DFT results

Within r2SCAN+rVV10, AgRbCl<sub>2</sub> [R-3m] is found to have a unit cell volume (hexagonal axes) of 479.9 Å³ and a number of formula units Z of 3.

Within r2SCAN-L, Ga<sub>2</sub>Ir<sub>3</sub>B [Pmm2] is found to have a unit cell volume (6 atoms) of 80.69 Å³.